Simulation summary

ordered Sc0.5In0.25Al0.25N (R-3m) by GGA-PBEsol -> cell volume (hexagonal axes) 259.3 Å³, number of atoms in the cell 24
Al5 As3 In2 P4 (R3m) by r²SCAN+SOC -> cell volume (hexagonal axes, Z = 3) 963.7 Å³
Al2 La1 O6 Y1 (R32) by PET-OMat-S (machine-learned potential) -> cell volume (hexagonal axes) 323.6 Å³, number of atoms in the cell 30
Cu2 Si3 (P-3m1) by r²SCAN -> cell volume (5 atoms) 72.76 Å³
N4 Nb3 Ta1 (Pmmm) by GGA-PBEsol -> cell volume 83.97 Å³, number of formula units Z 1
Cd3 Se2 Te2 Zn1 (Amm2) by r²SCAN -> cell volume 484.9 Å³, number of formula units Z 2, volume per atom 30.31 Å³
NaCl-type CdS by GGA-PBEsol -> cell volume (Z = 4) 156.7 Å³
KNaAg2C4N4 (P2/m) by PET-OMat-S (machine-learned potential) -> cell volume 268.6 Å³, number of formula units Z 1
Au5 Ca2 Pd5 (Pmmm) by r²SCAN -> cell volume (12 atoms) 230.9 Å³, volume per atom 19.24 Å³
In1 Na1 O2 (R-3m) by r²SCAN -> cell volume (hexagonal axes) 148.0 Å³, number of formula units Z 3, volume per atom 12.33 Å³
Al2 Ba1 Te4 (I422) by r²SCAN -> cell volume 505.1 Å³, number of atoms in the cell 14
ordered CdS0.2Te0.2Se0.6 (Cm) by r²SCAN -> cell volume 472.1 Å³, number of atoms in the cell 20